DFT results

Calculations on Eu2Pt3Si5 in Ibam with DFT-r2SCAN yield an unscreened plasma frequency of 2.39 eV, an RMS Fermi velocity of 3.11 ×10⁵ m/s, a product of resistivity and mean free path of 29.5 ×10⁻¹⁶ Ω m², an ωp,min of 2.06 eV, a maximum plasma frequency of 2.72 eV and a resistivity × MFP along the best axis of 24.8 ×10⁻¹⁶ Ω m².
With DFT-HSE06, we obtain for K2Y2ZrSe6 in C2/m a calculated smallest direct band-gap energy Eg,dir of 2.75 eV, a calculated Eg (with SOC) of 2.05 eV and a calculated minimum direct band gap with spin-orbit coupling of 2.64 eV.